DFT results

We ran r2SCAN, with the LDA for the positron on spinel nickel orthogermanate and found that its positron lifetime in the perfect crystal is 128 ps.